DFT results

Compound & Space group & Functional & Result \\
\hline
Ti$_4$Zr$_3$VGe$_4$ & I$\bar{4}$2m & GGA-PBEsol & volume of the unit cell 410.3 Å³; number of formula units Z 2 \\
TlInP2Se6 & P-1 & BEEF-vdW & volume of the unit cell (Z = 2) 609.8 Å³ \\
SrPb4Se4S & Immm & r2SCAN+rVV10+SOC & volume of the unit cell 571.9 Å³; number of formula units Z 2 \\
MnZrO$_3$ & P6$_3$cm & r2SCAN+U & volume of the unit cell (30 atoms) 366.6 Å³ \\
FeTi4(PO4)6 & R-3 & r2SCAN+U & volume of the unit cell (hexagonal axes, Z = 3) 1323 Å³; volume per atom 12.60 Å³ \\
InAl2N3 & P3m1 & GGA-PBE & volume of the unit cell (Z = 1) 74.14 Å³; volume per atom 12.36 Å³ \\
Au$_2$S$_3$ & Fdd2 & GGA-PBE & volume of the unit cell (Z = 8) 860.2 Å³ \\
CSi3 & P-4m2 & GGA-PBE & volume of the unit cell (4 atoms) 60.41 Å³ \\
HfAu$_4$Zn$_3$ & Cmmm & GGA-PBEsol & volume of the unit cell (Z = 2) 259.0 Å³ \\
HCl$_3$ & P2$_1$/m & DFT-LDA & volume of the unit cell (Z = 2) 154.0 Å³ \\
Sr2CaRuO6 & I4/m & MACE-MPA-0 (machine-learned potential) & volume of the unit cell (Z = 2) 282.0 Å³; volume per atom 14.10 Å³ \\
KZnInCl$_6$ & P312 & optPBE-vdW & volume of the unit cell 251.3 Å³; number of atoms in the cell 9 \\
eta-Ti$_3$N$_2$ & - & rev-vdW-DF2 & volume of the unit cell (hexagonal axes) 166.3 Å³; number of formula units Z 3 \\
CaRhO$_4$ & Pbcn & r²SCAN & volume of the unit cell (24 atoms) 322.3 Å³; volume per atom 13.43 Å³ \\
In2Ga3AlAs6 & Cm & GGA-PBEsol & volume of the unit cell (24 atoms) 587.3 Å³ \\
tetragonal NdRu2Ir2B4 & I41cd & r2SCAN+rVV10 & volume of the unit cell 856.8 Å³; number of atoms in the cell 72 \\
ordered LaGa$_{0.5}$Al$_{0.5}$O$_3$ & C2/m & r2SCAN+U & volume of the unit cell (20 atoms) 226.8 Å³ \\
Si & - & GGA-PBE & volume of the unit cell (8 atoms) 163.2 Å³ \\
Cs$_2$CdHgF$_6$ & Fm$\bar{3}$m & PET-MAD-S 1.6 (machine-learned potential) & volume of the unit cell 743.3 Å³; number of formula units Z 4 \\
Ca3SiO5 & P-43m & r2SCAN+D4 & volume of the unit cell (9 atoms) 121.4 Å³; volume per atom 13.49 Å³ \\
HfRhGa & P-62m & GGA-PBEsol & volume of the unit cell 146.2 Å³; number of atoms in the cell 9; volume per atom 16.24 Å³ \\
In$_4$(P$_2$S$_6$)$_3$ & P2$_1$/c & revPBE+D3 & volume of the unit cell 1188 Å³; number of formula units Z 2 \\
MgFeCr$_4$O$_8$ & F$\bar{4}$3m & r2SCAN+U & volume of the unit cell 586.9 Å³; number of formula units Z 4 \\
Fe$_9$CoPd$_2$ & P4/mmm & EAM (force field) & volume of the unit cell (12 atoms) 144.8 Å³ \\
ScZn$_2$Si & P4/mmm & optB86b-vdW & volume of the unit cell 63.02 Å³; number of formula units Z 1 \\
Cs$_2$TlBiF$_6$ & Fm$\bar{3}$m & AM05 & volume of the unit cell (40 atoms) 955.7 Å³ \\
ordered MgSn$_{0.25}$Ge$_{0.25}$Si$_{0.5}$N$_2$ & P1 & GGA-PBEsol & volume of the unit cell 187.2 Å³; number of atoms in the cell 16 \\
fluorite-type AuIn$_2$ & - & r2SCAN-L & volume of the unit cell 295.9 Å³; number of formula units Z 4 \\
Cu$_2$Ni$_2$O$_5$ & P3m1 & r2SCAN+U & volume of the unit cell 89.82 Å³; number of atoms in the cell 9 \\
Zr$_2$TiFe$_2$Cu & I4/mmm & GGA-PBEsol & volume of the unit cell (Z = 4) 357.3 Å³; volume per atom 14.89 Å³ \\
Tl$_3$In$_2$I$_5$ & C2/m & HSE & volume of the unit cell (20 atoms) 886.8 Å³; volume per atom 44.34 Å³ \\
SrRhSn & P4/nmm & rev-vdW-DF2 & volume of the unit cell (6 atoms) 157.9 Å³ \\